DFT results

When triclinic Ag₁₆Ge₇O₂₄Ru in P1, No. 1 is calculated with r2SCAN, the volume of the unit cell (Z = 1) is 688.8 Å³.

We ran PBEsol on MgCu2O3 in Cmc21 and found that its volume of the unit cell is 271.8 Å³ and its number of atoms in the cell is 24.

We ran PBE on monoclinic HfPPtZr in P2₁/m, No. 11 and found that its volume of the unit cell (Z = 2) is 145.3 Å³.

We ran r2SCAN on tetragonal NaBiF₄ (sodium bismuth fluoride) in P4/mmm, No. 123 and found that its volume of the unit cell (6 atoms) is 85.08 Å³.

When orthorhombic F₄INSn₂ in Pmmm, No. 47 is calculated with PBEsol, the volume of the unit cell is 181.6 Å³, the number of atoms in the cell is 8 and the volume per atom is 22.70 Å³.

When monoclinic Pd₆Pt in C2/m, No. 12 is calculated with GFN1-xTB (tight binding), the volume of the unit cell (Z = 2) is 224.6 Å³.

When trigonal CCuS₂W₂ in P3m1, No. 156 is calculated with HSE06, the volume of the unit cell (Z = 1) is 85.46 Å³.

When tetragonal Ag₂BrCl₃Cs₃I in I-4m2, No. 119 is calculated with HSE06, the volume of the unit cell is 798.6 Å³, the number of formula units Z is 2 and the volume per atom is 39.93 Å³.